Zn4BaGe3 in P4/mmm
functional: r²SCAN
L* (CIELAB colour): 78
CIELAB a*: 0.00
b* coordinate in CIELAB colour space: -2
C*: 2

Pd5La3 in Cmcm
functional: r²SCAN
L* (CIELAB colour): 74
CIELAB a*: 0.00
b* coordinate in CIELAB colour space: 0.00
C*: 0.00

AgPd3Sr2As4 in P-4m2
functional: r²SCAN
L* (CIELAB colour): 77
CIELAB a*: 0.00
b* coordinate in CIELAB colour space: 35
C*: 35

Sn2Ni4Ca3 in C2/m
functional: r²SCAN
L* (CIELAB colour): 75
CIELAB a*: 2
b* coordinate in CIELAB colour space: 0.00
C*: 2

TaZrAs in I4/mmm
functional: r²SCAN
L* (CIELAB colour): 79
CIELAB a*: -5
b* coordinate in CIELAB colour space: 4
C*: 6

V5Mo4Cr in P4/mmm
functional: r²SCAN
L* (CIELAB colour): 81
CIELAB a*: -2
b* coordinate in CIELAB colour space: 2
C*: 3

Ga3AuPd4Ca2 in P-4m2
functional: r²SCAN
L* (CIELAB colour): 84
CIELAB a*: 1
b* coordinate in CIELAB colour space: 11
C*: 11

Al6CoSr in P4/mmm
functional: r²SCAN
L* (CIELAB colour): 78
CIELAB a*: -2
b* coordinate in CIELAB colour space: 1
C*: 2

In2Pd3Ti2 in R-3m
functional: r²SCAN
L* (CIELAB colour): 77
CIELAB a*: 1
b* coordinate in CIELAB colour space: 5
C*: 6

Zn4Au3La in P4/mmm
functional: r²SCAN
L* (CIELAB colour): 85
CIELAB a*: 3
b* coordinate in CIELAB colour space: 4
C*: 5

Zn4PdRh3 in P4/mmm
functional: r²SCAN
L* (CIELAB colour): 78
CIELAB a*: 0.00
b* coordinate in CIELAB colour space: 1
C*: 1

MnTaTi3 in C2/m
functional: r²SCAN
L* (CIELAB colour): 81
CIELAB a*: 0.00
b* coordinate in CIELAB colour space: 1
C*: 1

La4Rh3Si in Pmm2
functional: r²SCAN
L* (CIELAB colour): 79
CIELAB a*: 1
b* coordinate in CIELAB colour space: 2
C*: 3

Al2Pd4MgY in R-3m
functional: r²SCAN
L* (CIELAB colour): 81
CIELAB a*: 8
b* coordinate in CIELAB colour space: 15
C*: 17

MnCaN3 in Cmcm
functional: r²SCAN
L* (CIELAB colour): 75
CIELAB a*: -4
b* coordinate in CIELAB colour space: 10
C*: 11

AlHf4C2O in P-6m2
functional: r²SCAN
L* (CIELAB colour): 77
CIELAB a*: 2
b* coordinate in CIELAB colour space: 8
C*: 9

GaCuPtPd in Pmmm
functional: r²SCAN
L* (CIELAB colour): 82
CIELAB a*: 0.00
b* coordinate in CIELAB colour space: 4
C*: 4

Al4GaAu3Ba2 in P-4m2
functional: r²SCAN
L* (CIELAB colour): 82
CIELAB a*: -3
b* coordinate in CIELAB colour space: 10
C*: 10

ZnCu4Pt3 in Immm
functional: r²SCAN
L* (CIELAB colour): 85
CIELAB a*: 0.00
b* coordinate in CIELAB colour space: 4
C*: 4

Pt2Ba6NBr3 in C2/m
functional: r²SCAN+rVV10
L* (CIELAB colour): 52
CIELAB a*: 0.00
b* coordinate in CIELAB colour space: -3
C*: 3

Ga2Rh2ScLa in P-3m1
functional: r²SCAN
L* (CIELAB colour): 76
CIELAB a*: 3
b* coordinate in CIELAB colour space: 4
C*: 5

BiPtZr6 in Pm-3
functional: r²SCAN
L* (CIELAB colour): 85
CIELAB a*: 4
b* coordinate in CIELAB colour space: 9
C*: 9

Cu2NiLa in Cmcm
functional: r²SCAN
L* (CIELAB colour): 77
CIELAB a*: 0.00
b* coordinate in CIELAB colour space: 3
C*: 3

LaCo13 in Fm-3c
functional: r²SCAN
L* (CIELAB colour): 80
CIELAB a*: 3
C*: 3